Calculated properties

formula  space group  case  functional  longest distance from C to its first shell of neighbours [Å]  strain normal to the (001) plane [%]
dichromium carbide  No. 70  -4.5% biaxial strain in the (001) plane  r2SCAN  2.166  3.498